Simulation summary

| Formula | Functional | Remark | Specific heat capacity in the harmonic approximation at 100 K [J/g·K] | Specific heat capacity in the harmonic approximation at 150 K [J/g·K] | Specific heat capacity in the harmonic approximation at 200 K [J/g·K] | Specific heat capacity in the harmonic approximation at 250 K [J/g·K] | Specific heat capacity in the harmonic approximation at room temperature [J/g·K] | Specific heat capacity in the harmonic approximation at 400 K [J/g·K] |
|---|---|---|---|---|---|---|---|---|
| melt-quenched amorphous silicon-nitrogen (54 at.% Si and 46 at.% N, density 2.782 g/cm³) | r²SCAN+rVV10 | a learned potential made the glass | 0.187 | 0.347 | 0.490 | 0.610 | 0.707 | 0.846 |
| amorphous Ti54Bi46 oxide | r²SCAN+rVV10 | a learned potential made the glass | 0.163 | 0.235 | 0.290 | 0.330 | 0.359 | 0.395 |